Simulation summary

When CsLuTe2 (P63/mmc, #194) is calculated with r2SCAN+rVV10, the effective mass of conduction electrons within the a–b plane is 0.40 m_0 and the effective mass of electrons along the crystallographic c axis is 0.56 m_0.

We ran HSE on LiBa4Mo2N7 (P2/c) and found that its calculated smallest direct band-gap energy Eg,dir is 2.89 eV and its calculated band gap including spin-orbit coupling is 2.84 eV.

We ran r²SCAN on CaScO(BO3) (Pnma) and found that its mh* (∥ a) is 2.1 m_0, its hole mass parallel to the c-axis is 4.0 m_0 and its m*h,b is 6.2 m_0.

When the C40 NbGe2(0001)/trigonal Te(10-10) interface is calculated with r2SCAN+rVV10, the shortest nearest-neighbor distance across the interface is 2.60 Å and the dipole-induced potential shift at the interface is -0.34 eV.

We ran HSE06+SOC on stibnite antimony sulfide and found that its intrinsic σ/τ along the a axis at 900 K is 3.5e-05 ×10¹⁸ per Ω m s, its σb/τ (undoped, 900 K) is 0.00038 ×10¹⁸ per Ω m s and its c-axis electrical conductivity per relaxation time σ/τ of the undoped material at 900 K is 8.4e-05 ×10¹⁸ per Ω m s.

When C12H11NO3 (P-1, #2) is calculated with r2SCAN+rVV10, the main component Vzz of the EFG tensor at N is -7.25 ×10²¹ V/m², the electric field gradient asymmetry η at the nitrogen nucleus is 0.39, the magnitude of e²qQ/h at the N site is 3.58 MHz and the highest pure quadrupole resonance frequency of nitrogen is 3.04 MHz.

We ran r2SCAN+rVV10 on the rhombohedral InGaZnO4(11-20)/trigonal SiO2(10-10) interface and found that its shortest nearest-neighbor distance across the interface is 1.61 Å.

We ran r²SCAN on AlCr in contact with a-HfSiO4 (remark: a learned potential made the glass; this method failed a lab check: effective work function on HfO₂) and found that its gate electrode EWF is 3.88 eV.